DFT results

PET-OMAD-S (machine-learned potential) predicts that W$_{2}$Al$_{3}$Ge (space group Amm2, #38) (remark: doubtful: the cell and its end members may not have kept one structure) has a WGe$_{2}$–WAl$_{2}$ mixing energy (I4/mmm endmembers as reference) of -10.06 meV per atom.